Simulation summary

At the DFT (r2SCAN) level, Na2HPO4·H2O (space group P-1, triclinic) shows a vib. free energy (50 K) of 142 meV per atom, a vib. free energy (100 K) of 140 meV per atom, a vib. free energy (200 K) of 132 meV per atom, a vib. free energy (298 K) of 118 meV per atom, a vib. free energy (600 K) of 48 meV per atom and a vib. free energy (1000 K) of -92 meV per atom.

At the DFT (r2SCAN) level, Ba3CaIr2O9 (space group C2/c) shows a magnitude of the Ir spin magnetic moment with spin-orbit coupling of 0.29 μB.

According to DFT (r2SCAN), LiMgN2H18B3 (space group P6_3/m, hexagonal) has a B/G ratio of 1.92, a vl of 5.81 km/s, a shear-wave speed cs of 3.22 km/s, an average speed of sound of 3.59 km/s, a Debye temperature θD of 529 K and a κL,min of 1.7 W/mK.

At the a dielectric-dependent hybrid + spin-orbit coupling level, the BaxPb1−xTiO3 (x = 0.5)/YAlxIn1−xO3 (x = 0.25) heterojunction grown on KTaO3(001) shows a valence-band offset (Ba0.5Pb0.5TiO3 minus YAl0.25In0.75O3) of 0.756 eV, a calculated bandgap of Ba0.5Pb0.5TiO3 of 2.585 eV and a calculated bandgap of YAl0.25In0.75O3 of 5.266 eV.

Experiment gives Al20V2La (Fd-3m) a Debye temperature of 510 K (calorimetric, approximate value, specific heat). According to HSE06+D3, Al20V2La (space group Fd-3m, cubic) has a Debye temperature θD of 607 K.

At the r²SCAN+rVV10 with HSE06 band edges level, the SrTiO3(100)/trigonal La2O3(0001) heterojunction shows a valence-band offset (SrTiO3 minus La2O3) of -0.280 eV and a conduction-band offset (SrTiO3 minus La2O3) of -2.22 eV.

At the DFT (r2SCAN) level, TiAgCuFr2S4 (space group C222, orthorhombic) ([010] axis strained uniaxially by -1%) shows a lowest optical phonon frequency at Γ (imaginary shown as negative) of 22.31 cm-1, a direction-averaged optical dielectric constant of 4.907 and a polarization-averaged long-wavelength refractive index of 2.215.

At the DFT (PBEsol) level, Ag3Pt2 (space group Immm, orthorhombic) shows a lowest optical phonon frequency at Γ (imaginary shown as negative) of 52.60 cm-1.

At the DFT (r2SCAN) level, NiCoSc2 (space group P4/mmm, tetragonal) shows an average Bader volume of Sc of 10.8 Å3, an average Bader volume of Co of 20.4 Å3 and an average Bader volume of Ni of 20.7 Å3.

According to DFT (r2SCAN), Pd4SbP (space group Cmc2_1, orthorhombic) has a first-neighbor distance r(Pd–P) of 2.31 Å and a first-neighbor distance r(Pd–Sb) of 2.70 Å.

According to DFT (PBEsol), Nb4Ta2C3 (space group P-3m1, trigonal) has an electron-phonon resistivity at 300 K of 26.7 micro-ohm cm.

At the DFT (r2SCAN) level, PtPd3Ni2 (space group C2/m, monoclinic) shows a calculated band-gap energy (incl. SOC) of 0.00 eV.

At the DFT (r2SCAN) level, HgAg2F8 (space group P4/mcc, tetragonal) shows an ab-plane effective electron mass of 3.9 mₑ and an effective mass of electrons along the crystallographic c axis of 1.2 mₑ.

According to DFT (r2SCAN), Zn4Au8Sr (space group I4/mmm, tetragonal) has a Sr-site Vzz of 1.59 ×10²¹ V/m², a Sr quadrupolar asymmetry parameter ηQ of 0.00, a magnitude of the Sr quadrupole coupling constant of 11.7 MHz, a Sr NQR frequency ν_NQR (highest line) of 1.96 MHz, a Zn-site Vzz of 3.24 ×10²¹ V/m² and a Zn quadrupolar asymmetry parameter ηQ of 0.63.

According to DFT (r2SCAN), SrZr4P6O24 (space group R-3, rhombohedral) (calculated at 300 K) has a cubic anharmonic force as a percentage of the harmonic force at classical thermal displacements of 12.

According to DFT (r2SCAN), zeta-V4C3 has an optical reflectivity R at 450 nm of 49 %, an optical reflectivity R at 550 nm of 57 %, an optical reflectivity R at 633 nm of 59 % and an optical reflectivity R at 650 nm of 59 %.

At the DFT (r2SCAN) level, MoGd2O6 (space group I4_1/acd, tetragonal) shows a u_rms,∥c(Gd, 298 K) of 0.070 Å, a r.m.s. amplitude of thermal vibration of Gd transverse to the c-axis at T = 298 K of 0.068 Å, a u_rms,∥c(Mo, 298 K) of 0.059 Å, a r.m.s. amplitude of thermal vibration of Mo transverse to the c-axis at T = 298 K of 0.097 Å, a u_rms,∥c(O, 298 K) of 0.095 Å and a r.m.s. amplitude of thermal vibration of O transverse to the c-axis at T = 298 K of 0.097 Å.

At the DFT (PBEsol) level, AlCo2FeC (space group P4/mmm, tetragonal) (remark: without LO-TO splitting) shows a highest optical phonon frequency at Γ of 696 cm-1.

According to DFT (r2SCAN), Al4AuPt (space group P4/mmm, tetragonal) has an elastic modulus c11 of 188 GPa, an elastic modulus c12 of 91.1 GPa, an elastic modulus c13 of 106 GPa, an elastic modulus c33 of 167 GPa, an elastic modulus c44 of 52.1 GPa and an elastic modulus c66 of 34.0 GPa.

At the PET-OMAD-S (machine-learned potential) level, Cd2MgS2Te (space group P3m1, trigonal) (P = 3 GPa) shows a volume per atom of 25.6 Å³ per atom.

At the r²SCAN+rVV10 level, SnCl4·8H2O (space group C2/c, monoclinic) shows a valence-band separation Ev1 − Ev2 of 0.00 eV.

At the MEAM (force field) level, Ni8W (space group I4/mmm, tetragonal) ([100] axis strained uniaxially by -1.2%) shows a volume per atom of 11.3 Å³ per atom.

At the DFT (r2SCAN) level, a configurationally random alloy of CuxAg1−xGaSe2 (x = 0.625) (space group I-42d, tetragonal) shows a volume per atom of 22.9 Å³ per atom.

At the hybrid DFT (HSE06) level, BaLaBiNiO6 (space group P1) shows a clamped-ion dielectric permittivity ε(∞) of 4.98, a refraction index of 2.23, a n_max − n_min of 0.060, a below-bandgap Fresnel reflectance of 0.145 and an electronic polarizability volume of 18.8 Å³ per formula unit.

According to DFT (r2SCAN), TaTiC2 (space group P4/mmm, tetragonal) has an interband ε2 at 0.5 eV of 13, an interband ε2 at 0.75 eV of 8.4, an interband ε2 at 1 eV of 6.6, an interband ε2 at 1.25 eV of 7.0, an interband ε2 at 1.5 eV of 7.1 and an interband ε2 at 2 eV of 7.3.

According to r²SCAN+U, AlIn2FeO6 (space group P-6m2, hexagonal) has a magnetic moment of 0.00 Bohr magnetons per atom.

At the DFT (LDA) level, Li2O (space group Pnma, orthorhombic) ([001] axis strained uniaxially by -1.5%) shows a calculated lowest direct bandgap of 5.918 eV.

According to DFT (PBEsol), AlZn2Ba (space group Cmcm, orthorhombic) has a volume per atom of 23.6 Å³ per atom.

At the DFT (r2SCAN) level, Rb3NaW2O8 (space group P-3m1) shows an E_hull of 1 meV per atom, a cohesive energy Ec of 5.36 eV/atom, a mass per unit volume of 4.98 g/cm³ and a formation energy E_f calculated with spin–orbit coupling (SOC) of -2.350 eV/atom.

At the DFT (r2SCAN) level, WFeP8 (space group P-31c) (remark: metallic, and in good metals electrons carry most of the heat) shows a B/G ratio of 1.20, a vl of 7.76 km/s, a shear-wave speed cs of 4.87 km/s, an average speed of sound of 5.37 km/s, a Debye temperature θD of 657 K and a κL,min of 1.6 W/mK.

At the mBEEF level, Nb2C (space group Pnnm, orthorhombic) shows a density of electronic states g(E) within roughly 0.2 eV on either side of the Fermi level of 0.417 states/eV per atom.

At the hybrid DFT (HSE06) level, a Mg_Pd center in In7Pd3 (space group Im-3m, cubic) (1 of 12 replaced) shows a density of electronic states g(E) within roughly 0.4 eV on either side of the Fermi level of 0.189 states/eV per atom.